formula, symmetry, theory, result
TiVH4 (titanium vanadium hydride), R-3m, r2SCAN, volume of the unit cell (hexagonal axes) 122.6 Å³; number of formula units Z 3
HgScAu, P-62m, PET-OMat-S (machine-learned potential), unit-cell volume (9 atoms) 185.1 Å³; volume per atom 20.57 Å³
ThPdSn intermetallic, P6_3mc, r2SCAN, volume of the conventional unit cell (Z = 6) 460.3 Å³; volume per atom 25.57 Å³
KYO2 (potassium yttrium oxide), R-3m, PBEsol, volume of the conventional unit cell (hexagonal axes) 188.6 Å³; number of formula units Z 3
FePd7 intermetallic, I4/mmm, HSE06, volume of the conventional unit cell (Z = 2) 235.4 Å³
Li2CuAs (lithium copper arsenide), Fm-3m, r²SCAN+D3(BJ), cell volume (16 atoms) 206.9 Å³
Ba12Sr10CaMg intermetallic, C2/m, r2SCAN, unit cell volume 2819 Å³; number of formula units Z 2
CsAgPb3, I-4m2, LDA, unit-cell volume (Z = 2) 320.0 Å³; volume per atom 32.00 Å³
CoCu14Al intermetallic, Amm2, r2SCAN, cell volume (32 atoms) 369.9 Å³
Hf3FeCo2, P-3m1, PBEsol, conventional cell volume 182.2 Å³; number of formula units Z 2
SOBr2, P21/m, rVV10, unit cell volume (Z = 2) 206.3 Å³; volume per atom 25.78 Å³
KSn2Br5 (potassium tin bromide), I4/mcm, PET-OMat-S (machine-learned potential), unit-cell volume 1084 Å³; number of atoms in the cell 32
B1 SiC, -, SCAN, volume of the unit cell (Z = 4) 65.09 Å³
Rb2Tl2Hf5O12 (rubidium thallium hafnium oxide), P-3, r²SCAN+rVV10, cell volume 332.4 Å³; number of formula units Z 1
MnAgF6 (manganese silver fluoride), R-3, r2SCAN, unit cell volume (hexagonal axes) 301.1 Å³; number of formula units Z 3
NbRuCu, I4mm, r2SCAN, unit cell volume 87.21 Å³; number of formula units Z 2